Calculations on Sr2Al2GeO7 [P21, no. 4] with r²SCAN (remark: signs depend on the cell's orientation) yield a d22 (SHG) of 0.35 pm/V, a d14 (SHG) of 0.24 pm/V, a d23 (SHG) of -0.23 pm/V and a d16 (SHG) of 0.13 pm/V.
Calculations on In(101) on Al-ended AlB2(10−14) (aluminium diboride structure) with r2SCAN+rVV10 yield a W_sep of 1.40 J/m^2, a work of adhesion (capped at twice the metal surface energy) of 1.03 J/m^2, a contact angle θ of 0 degrees and an equilibrium interfacial distance d0 of 1.99 angstrom.
Calculations on Ti2NbSi [Cmcm] with r²SCAN yield a Ti 3d PDOS at EF (states/eV/Ti atom) of 0.88, a Nb 4d PDOS at EF (states/eV/Nb atom) of 0.63 and a Si 3p PDOS at EF (states/eV/Si atom) of 0.096.
With r2SCAN with HSE06 band edges, we obtain for F incorporated on the O sublattice (F_O) in double perovskite Ba2ZnMoO6 (remark: further charges may be stable) a (+1/0) level relative to the valence band maximum of 2.91 eV and a (+1/0) level's depth below the conduction band minimum of 0.71 eV.
Calculations on amorphous Sb23Te77 with r2SCAN+rVV10 (remark: a learned potential made the glass; its conductivities tend to be high) yield a minimum thermal conductivity κ_min at 300 K from the Cahill model of 0.24 W/(m·K), a Cahill-Pohl minimum thermal conductivity at high temperature of 0.24 W/(m·K), a P-wave velocity VP of 2.27 km/s and a transverse sound velocity vt of 1.19 km/s.
With r2SCAN+U+rVV10, we obtain for Mg3VCl8 [R-3m, no. 166] a single-layer strain on separation from the parent crystal of 0.0 %, an interlayer spacing in the crystal of 5.83 angstrom and a shortest interlayer contact of 3.73 angstrom.
Calculations on Na3Sr3AlAs4 [P63mc, no. 186] with r2SCAN+rVV10 yield a density of states effective mass for electrons of 0.24 m0, a CB effective density of states at 300 K of 3e+18 cm⁻³, an energy separation to the next conduction band of 0.72 eV, a hole eff. mass of 0.61 m0, a DOS effective mass m*_DOS (holes) of 0.75 m0 and an effective DOS Nv (T = 300 K) of 1.6e+19 cm⁻³.
Calculations on Al incorporated on the Zn sublattice (Al_Zn) in stannite Cu2ZnGeSe4 with HSE06 yield a (+1/0) level relative to the valence band maximum of 0.93 eV and a (+1/0) level's depth below the conduction band minimum of 0.00 eV.
Calculations on CdSb2O6 (201) [P42/mnm, no. 136] with r²SCAN yield a surface formation energy of 1.16 J/m^2.
Calculations on BaCaSiO4 [P21/m, no. 11] with r2SCAN shifted to the HSE06 gap yield a threshold energy for direct absorption of 1 per micrometer of 6.45 eV, a theoretical absorption onset energy minus bandgap of 0.21 eV, a threshold energy for direct absorption of 10 per micrometer of 7.21 eV, a direct optical absorption coefficient α at λ = 589 nm of 0.00 per μm and a photovoltaic efficiency limit of a 0.5 μm film from direct optical transitions of 0.0 %.
Calculations on Mg2NbNi9 [P4/mmm, no. 123] with r2SCAN+SOC yield a spin magnetization μ₀M of 0.18 T.
With HSE06, we obtain for ordered K0.5Na1.5AuAs [Pm, no. 6] a theoretical min. direct gap of 1.14 eV, a theoretical E_gap with SO coupling of 0.85 eV and a theoretical minimum direct band gap with spin-orbit coupling of 1.05 eV.
With GGA-PBEsol, we obtain for Ba2Ru2RhAuB4 [C222, no. 21] a K0 of 98 GPa.
Calculations on a Li-site vacancy (V_Li) in Li2Pt(IO3)6 [P3, no. 143] (at (x, y, z) = (1/3, 2/3, 0.45), Wyck. 1b, with the crystal's decomposition products as atomic reservoirs) with r2SCAN with HSE06 band edges (remark: further charges may be stable) yield a midgap formation energy of 0.56 eV.
Calculations on Y6Rh2Sn [Immm, no. 71] with r²SCAN yield an average Bader volume per Y atom of 21.3 Å³, an average Bader volume per Rh atom of 32.2 Å³ and an average Bader volume per Sn atom of 45.3 Å³.
With PBEsol+DMFT, we obtain for LaRhNiSnSb [P4/nmm, no. 129] a max. long-lived d moment (PM state) of 0.141 μ_B, a largest instantaneous d-electron local moment of 1.173 μ_B and a m*/m_band of 1.139.